DFT results

With r²SCAN, we obtain for Sr<sub>2</sub>CoB<sub>2</sub>O<sub>6</sub> (C2/m) (remark: doubtful: it includes the strain energy of another functional's geometry) an energy of formation of -2.7 eV per atom. With r2SCAN+rVV10, we obtain for TlPm<sub>3</sub>Te<sub>2</sub> (C2/c) a shear modulus of 32 GPa and a Young's modulus of 82 GPa.